Calculated properties

crystal & space group & system & method & remark & result \\
\hline
monoclinic SnGeS3 & P2_1/c & p-type carriers & HSE06 + SOC & - & 900 K Seebeck coefficient when doped to 1e+18 carriers per cubic centimeter 620 μV/K; 900 K Seebeck coefficient when doped to 1e+19 carriers per cubic centimeter 422 μV/K; 900 K Seebeck coefficient when doped to 1e+20 carriers per cubic centimeter 234 μV/K; 900 K Seebeck coefficient when doped to 1e+21 carriers per cubic centimeter 95 μV/K \\
paralstonite barium calcium carbonate & - & conduction electrons & r²SCAN + SOC & - & 900 K Seebeck coefficient when doped to 1e+18 carriers per cubic centimeter -641 μV/K; 900 K Seebeck coefficient when doped to 1e+19 carriers per cubic centimeter -443 μV/K; 900 K Seebeck coefficient when doped to 1e+20 carriers per cubic centimeter -248 μV/K; 900 K Seebeck coefficient when doped to 1e+21 carriers per cubic centimeter -76 μV/K \\
triclinic Ba3Al4O9 & P-1 & p-type carriers & r²SCAN + SOC & The holes are so heavy that they may hop rather than move in bands, which the calculation assumes & 900 K Seebeck coefficient when doped to 1e+18 carriers per cubic centimeter 820 μV/K; 900 K Seebeck coefficient when doped to 1e+19 carriers per cubic centimeter 621 μV/K; 900 K Seebeck coefficient when doped to 1e+20 carriers per cubic centimeter 423 μV/K; 900 K Seebeck coefficient when doped to 1e+21 carriers per cubic centimeter 228 μV/K \\
CdBeTe2 & Cm & electrons & HSE06 + SOC & - & 900 K Seebeck coefficient when doped to 1e+18 carriers per cubic centimeter -682 μV/K; 900 K Seebeck coefficient when doped to 1e+19 carriers per cubic centimeter -484 μV/K; 900 K Seebeck coefficient when doped to 1e+20 carriers per cubic centimeter -296 μV/K; 900 K Seebeck coefficient when doped to 1e+21 carriers per cubic centimeter -133 μV/K \\
hexagonal Ba4Zn3F14 & P-62m & conduction electrons & r²SCAN + SOC & - & 900 K Seebeck coefficient when doped to 1e+18 carriers per cubic centimeter -569 μV/K; 900 K Seebeck coefficient when doped to 1e+19 carriers per cubic centimeter -372 μV/K; 900 K Seebeck coefficient when doped to 1e+20 carriers per cubic centimeter -185 μV/K; 900 K Seebeck coefficient when doped to 1e+21 carriers per cubic centimeter -56 μV/K \\
BiS2 & P21 & holes & HSE06 + SOC & - & 900 K Seebeck coefficient when doped to 1e+18 carriers per cubic centimeter 509 μV/K; 900 K Seebeck coefficient when doped to 1e+19 carriers per cubic centimeter 528 μV/K; 900 K Seebeck coefficient when doped to 1e+20 carriers per cubic centimeter 334 μV/K; 900 K Seebeck coefficient when doped to 1e+21 carriers per cubic centimeter 144 μV/K \\
tetragonal Sr3SnSe4 & P4/mmm & conduction electrons & HSE06 + SOC & - & 900 K Seebeck coefficient when doped to 1e+18 carriers per cubic centimeter -509 μV/K; 900 K Seebeck coefficient when doped to 1e+19 carriers per cubic centimeter -333 μV/K; 900 K Seebeck coefficient when doped to 1e+20 carriers per cubic centimeter -148 μV/K \\
rhombohedral Bi4Te3Se3 & R3m & conduction electrons & HSE06 + SOC & - & 900 K Seebeck coefficient when doped to 1e+20 carriers per cubic centimeter -119 μV/K \\
orthorhombic KAuSe & Cmcm & p-type carriers & r²SCAN + SOC & - & 900 K Seebeck coefficient when doped to 1e+18 carriers per cubic centimeter 718 μV/K; 900 K Seebeck coefficient when doped to 1e+19 carriers per cubic centimeter 520 μV/K; 900 K Seebeck coefficient when doped to 1e+20 carriers per cubic centimeter 328 μV/K; 900 K Seebeck coefficient when doped to 1e+21 carriers per cubic centimeter 160 μV/K \\
triclinic Ge7Si25 & P1 & p-type carriers & r²SCAN + SOC & The undoped crystal's own electrons and holes change the coefficient by 10 μV/K or more up to 10¹⁸ per cm³ at 600 K and up to 10¹⁹ at 900 K, and the second set's often at heavier doping and lower temperature too. Those values hang on the gap, and on giving electrons and holes the same relaxation time. r2SCAN usually makes a gap too narrow. HSE06 gives these bands a gap of 1.03 eV & 900 K Seebeck coefficient when doped to 1e+18 carriers per cubic centimeter 158 μV/K; 900 K Seebeck coefficient when doped to 1e+19 carriers per cubic centimeter 404 μV/K; 900 K Seebeck coefficient when doped to 1e+20 carriers per cubic centimeter 243 μV/K; 900 K Seebeck coefficient when doped to 1e+21 carriers per cubic centimeter 87 μV/K \\
CaLaON & P4/mmm & holes & r²SCAN + SOC & The undoped crystal's own electrons and holes change the coefficient by 10 μV/K or more up to 10¹⁹ per cm³ at 600 K and up to 10²⁰ at 900 K, and the second set's often at heavier doping and lower temperature too. Those values, of which some even have their sign reversed, hang on the gap, and on giving electrons and holes the same relaxation time. r2SCAN usually makes a gap too narrow. HSE06 gives these bands a gap of 0.90 eV & 900 K Seebeck coefficient when doped to 1e+18 carriers per cubic centimeter -62 μV/K; 900 K Seebeck coefficient when doped to 1e+19 carriers per cubic centimeter 51 μV/K; 900 K Seebeck coefficient when doped to 1e+20 carriers per cubic centimeter 259 μV/K; 900 K Seebeck coefficient when doped to 1e+21 carriers per cubic centimeter 136 μV/K \\
tetragonal Mg2TeSe & I-42d & conduction electrons & HSE06 + SOC & - & 900 K Seebeck coefficient when doped to 1e+18 carriers per cubic centimeter -444 μV/K; 900 K Seebeck coefficient when doped to 1e+19 carriers per cubic centimeter -255 μV/K; 900 K Seebeck coefficient when doped to 1e+20 carriers per cubic centimeter -131 μV/K \\